crystal  space group  functional  result
ordered Zr0.5Ti0.5N  No. 166  r2SCAN  unit cell volume (hexagonal axes, 12 atoms) 129.5 Å³; volume per atom 10.79 Å³
In6Ga2SeS7  No. 1  r2SCAN+rVV10  unit cell volume 373.8 Å³; number of formula units Z 1